Calculated properties

[DFT (r2SCAN)] MgRuF6 in R-3, No. 148: magnetization M = 0.0 μB per atom
[DFT (r2SCAN)] K2Ni2HfSe4 in P-1, No. 2: magnetization M = 0.0 μB per atom
[HLE17] Cr2O3 in Immm, spins up-up-down: magnetization M = 0.4 μB per atom
[r2SCAN+rVV10] SrGdAuSe3 in Cmcm, No. 63: magnetization M = 0.0 μB per atom